DFT results

DFT-r2SCAN predicts that LaMoN3 (Ama2) has a median ħω of optical transitions of 5.116 eV.
DFT-r2SCAN predicts that CsKRb2Ca4As4 (I4mm) has a median ħω of optical transitions of 4.202 eV and a mixing energy relative to CsRbCa2As2 and KRbCa2As2 in the P4mm structure of 0.886 meV/atom.